DFT results

K2Zr(NH2)6 [R-3c]; r²SCAN; rms displacement along one axis at 298 K (K): 0.195 Å; rms displacement along one axis at 298 K (Zr): 0.115 Å; rms displacement along one axis at 298 K (N): 0.167 Å; rms displacement along one axis at 298 K (H): 0.207 Å
ZnGa6Al [No. 12]; r²SCAN; reflectance (450 nm): 87 %; reflectance (550 nm): 86 %; reflectance (633 nm): 87 %; reflectance (650 nm): 87 %